Crystal  Theory  Valence band offset of SiC2N4 with respect to TiS3 [eV]  Conduction band offset of SiC2N4 with respect to TiS3 [eV]
Pn-3m SiC2N4(110) on P21/m TiS3(10-1)  r2SCAN+rVV10 with HSE06 band edges  -1.64  2.84